Calculated properties

## SnHgSe2 (Cm)
r2SCAN-L results
unit cell volume: 242.9 Å³
number of atoms in the cell: 8

## Zn2Al2Se3Te2 (#164)
LDA+U results
unit cell volume (Z = 1): 214.9 Å³

## SnC2O6 (#21)
PBE results
unit cell volume: 220.9 Å³
number of formula units Z: 2

## NbP (#109)
MS2 results
unit cell volume (Z = 4): 126.5 Å³
volume per atom: 15.81 Å³

## KBF4 (#85)
r2SCAN results
unit cell volume: 155.6 Å³
number of atoms in the cell: 12
volume per atom: 12.97 Å³

## Hf2IrAg (#123)
HSE06 results
unit cell volume: 73.57 Å³
number of formula units Z: 1

## Tl2CaThTe4 (#10)
r2SCAN+rVV10 results
unit cell volume (Z = 1): 286.6 Å³

## Fe2CrO4 (#74)
PBE+U results
unit cell volume (Z = 4): 313.6 Å³

## Sn5S4Se (#166)
LDA results
unit cell volume (hexagonal axes): 707.4 Å³
number of atoms in the cell: 30

## Ti2Pb (#194)
LDA results
unit cell volume: 107.1 Å³
number of atoms in the cell: 6
volume per atom: 17.85 Å³

## YNbO4 (#115)
r2SCAN results
unit cell volume: 68.78 Å³
number of formula units Z: 1

## HfCo2BSi (#107)
PBEsol results
remark: doubtful: it relaxed to a cell whose proportions differ from the given one's by over 8%
unit cell volume (10 atoms): 113.9 Å³
volume per atom: 11.39 Å³

## rock-salt SnSe (Fm-3m)
r2SCAN results
unit cell volume: 216.9 Å³
number of formula units Z: 4

## CsRb4Ca2As3 (#139)
PBE results
unit cell volume (Z = 2): 758.1 Å³
volume per atom: 37.90 Å³

## ZnGaZrN3 (#160)
r2SCAN+rVV10 results
unit cell volume (hexagonal axes): 214.6 Å³
number of formula units Z: 3
volume per atom: 11.92 Å³

## NbMoSe4 (#51)
r2SCAN+D3(BJ) results
unit cell volume (12 atoms): 254.6 Å³